Simulation summary

At the DFT-LDA level, Ag3BiS4 [C2/m, monoclinic] (constrained to the Ag3BiSe4 lattice) shows a calculated E_g of 0.00 eV.

According to PBE0, CsTa3O6(SeO3)2 [P-3m1, trigonal] has a ΔH_f of -2.21 eV per atom.

According to r2SCAN meta-GGA, calcium ferrite-type strontium indate (+2.4% [001] uniaxial strain, lateral dimensions fixed) has a lowest zone-center optical phonon frequency (negative if imaginary) of 67.29 cm-1, a one-third of the trace of the high-frequency dielectric tensor of 4.224 and a polarization-averaged long-wavelength refractive index of 2.055.

According to r²SCAN with the coupling to phonons, Ni2CdIn [Fm-3m, cubic] (spin-orbit: if heavy) has a linear specific heat coefficient γ_el (r2SCAN, incl. any SOC correction) of 6.31 mJ/(mol K²).

According to HSE06 hybrid DFT, a bismuth-site vacancy in β-potassium bismuth sulfide (remark: further charges may be stable) has a charge-state transition level (+3/+1) under the CBM of 1.22 eV, a charge-state transition level (+1/−3) referenced to the VBM of 1.19 eV and a charge-state transition level (+1/−3) under the CBM of 0.95 eV.

According to r2SCAN meta-GGA, the (110) surface of In2Ge2O7 (indium germanate) [Fd-3m, cubic] (terminated by a half-occupied layer of O over a half-occupied layer of InGe, a half-occupied layer of O and InGeO3) has a surface formation energy of 1.27 J/m².

According to GW (G0W0@PBE), MoSi [Pm-3m, cubic] has a N(E) within ~0.2 eV of E_F of 1.168 states/eV per atom and a Fermi-surface average of v_F of 4.318 10⁵ m/s.

At the r2SCAN meta-GGA level, ordered InP0.8Sb0.2 [I-4m2, tetragonal] shows a lowest zone-center optical phonon frequency (negative if imaginary) of 39.45 cm-1.

According to r2SCAN meta-GGA, Sc2Pd9Te [P4/mmm, tetragonal] (remark: metallic, and in good metals electrons carry most of the heat) has a B/G of 2.88, a longitudinal speed of sound of 4.71 km/s, a transverse sound velocity of 2.29 km/s, an average sound velocity of 2.58 km/s, a Debye temperature of 304 K and a minimum lattice thermal conductivity κ_min of 0.81 W m⁻¹ K⁻¹.

At the r2SCAN meta-GGA level, BaEuAg2S2F2 [P4mm, tetragonal] shows a partial DOS of Ag 4d states at E_F per eV and Ag atom of 0.001, a partial DOS of Ba 5d states at E_F per eV and Ba atom of 0.001, a partial DOS of Eu 5d states at E_F per eV and Eu atom of 0.011, a partial DOS of Eu 4f states at E_F per eV and Eu atom of 1.85, a partial DOS of S 3p states at E_F per eV and S atom of 0.011 and a partial DOS of F 2p states at E_F per eV and F atom of 0.004.

At the r²SCAN+U level, SrNi2(PO4)2·2H2O [C2/m, monoclinic] shows a distance to the convex hull of 0.0 meV/atom and a mass density of 3.95 g/cm^3.

According to r2SCAN meta-GGA, SrTiTeO6 [P312, trigonal] has a cell volume per atom of 13.9 A^3/atom.

At the r2SCAN meta-GGA level, Ba2Ga2TaNbO10 [P-1, triclinic] shows a reciprocal of the direction-averaged inverse hole effective mass of 2.470 m_e and a highest Gamma-point phonon wavenumber of the calculated cell of 878.7 cm-1.

According to PBE0+SOC, Ca2ThS4 [Cmmm, orthorhombic] (-4.5% axial strain in the [001] direction) has a calculated E_g of 3.85 eV.

At the DFT (PBEsol) level, Ca3CdO4 [Pmmm, orthorhombic] shows a ΔH_f of -2.55 eV per atom.

According to r²SCAN with HSE06 band edges, antisite copper on the hafnium sublattice in Cu2HfSe3 [C2/m, monoclinic] has a number of unpaired electrons in the -2 charge state of 1.

According to r²SCAN+rVV10, CaY2Se4 [Imma] has a calculated E_g of 1.41 eV.

At the r2SCAN meta-GGA level, NiInC [Pm, monoclinic] shows a mass density of 6.94 g/cm^3 and a decomposition energy (negative if stable) of 71 meV/atom.

At the r2SCAN meta-GGA level, Sr2AgF6 [P-1, triclinic] shows a valence band effective density of states N_v at room temperature of 3e+20 cm⁻³, a VB1–VB2 splitting in the spin channel of the VBM of 0.41 eV and a magnitude of the VBM offset between spin channels of 0.15 eV.

According to DFT-LDA, TiIn3 [I4/mmm, tetragonal] has a N(E) within ~0.2 eV of E_F of 0.538 states/eV per atom and a Fermi-surface average of v_F of 4.243 10⁵ m/s.

According to DFT (PBEsol), LiNiC2O6 [R-3] has a ΔH_f of -1.40 eV per atom.

According to r2SCAN meta-GGA, Ca3Ni4Ga7 [C2/m, monoclinic] has a cell volume per atom of 16.8 A^3/atom.

At the HSE06 + spin-orbit coupling level, electrons in Ca2In2O5 [Ima2] shows a Seebeck coefficient at 900 K and a carrier concentration of 1e+18 cm⁻³ of -506 μV/K, a Seebeck coefficient at 900 K and a carrier concentration of 1e+19 cm⁻³ of -310 μV/K and a Seebeck coefficient at 900 K and a carrier concentration of 1e+20 cm⁻³ of -134 μV/K.

At the r2SCAN meta-GGA level, LiBaB3S6 [Cc] shows a frequency of the most intense IR-active phonon of 886 cm-1, an absolute infrared intensity of the most intense band of 902 km/mol, a total intensity of the IR-active modes of 4732 km/mol and a highest longitudinal-optic (LO) polar mode frequency of 957 cm-1.

According to r2SCAN meta-GGA, La2Ir3PtSi4 [P-4m2, tetragonal] has an Im ε_inter at ħω = 0.5 eV of 45, an Im ε_inter at ħω = 0.75 eV of 40, an Im ε_inter at ħω = 1 eV of 36, an Im ε_inter at ħω = 1.25 eV of 31, an Im ε_inter at ħω = 1.5 eV of 27 and an Im ε_inter at ħω = 2 eV of 12.

At the r2SCAN meta-GGA level, CrIn [P4/nmm, tetragonal] (remark: not the ground state; doubtful) shows a N(E) within ~0.2 eV of E_F of 0.937 states/eV per atom and a Fermi-surface average of v_F of 3.633 10⁵ m/s.

At the r²SCAN+rVV10 with HSE06 band edges level, cubic HfPdSn(110) covered by orthorhombic CaSO4(100) shows a valence-band offset (CaSO4 minus HfPdSn) of -4.79 eV and a conduction-band offset (CaSO4 minus HfPdSn) of 2.85 eV.

At the SevenNet-l3i5 (machine-learned potential) level, L10 CoPt (-2% axial strain in the [001] direction) shows an energy relative to the unstrained structure of 2.759 meV/atom and a uniaxial tensile stress (negative in compression) of -3.175 GPa.

According to r2SCAN meta-GGA, La5Cu [P4/mmm] has a minimum lanthanum–copper bond distance d_min of 3.16 Å and a first-neighbor distance r(La–La) of 3.42 Å.

At the r2SCAN meta-GGA level, ThH2Se [Pmmn, orthorhombic] shows an avg. Bader vol. (Th) of 19.7 Å3, an avg. Bader vol. (H) of 6.4 Å3 and an avg. Bader vol. (Se) of 27.0 Å3.

At the r2SCAN meta-GGA level, CaP7 [P21/c] shows an electron density-of-states effective mass of 1.1 m_e, an effective density of states in the conduction band at room temperature of 2.9e+19 cm⁻³, a gap to the next-higher conduction band of 0.13 eV, a m_h of 1.2 m_e, a hole DOS mass m_dh of 1.9 m_e and a valence band effective density of states N_v at room temperature of 6.8e+19 cm⁻³.

At the r2SCAN meta-GGA level, Mg4Au4Al3Ga [P-43m, cubic] shows a cell volume per atom of 19.8 A^3/atom.